Computed values

1. monoclinic LiRhS4 (P21/c), at T = 300 K: r2SCAN cubic forces at classical thermal displacements percent of harmonic 15, four phonon percent of heat carrying phonons scattering 5, tunnelling percent of conductivity 1
2. Ta4Nb2W3 (P-3m1): r2SCAN reflectance (450 nm) 51 %, reflectance (550 nm) 53 %, reflectance (633 nm) 53 %, reflectance (650 nm) 53 %
3. ZnBe4Te5 (I-4m2), temperature: 300: r2SCAN+rVV10 lattice thermal conductivity along c at 300 K by the Boltzmann equation in r2SCAN 15.15 W/(m K)
4. BaZnSi2 (Pnma): r2SCAN calculated band gap 0.00 eV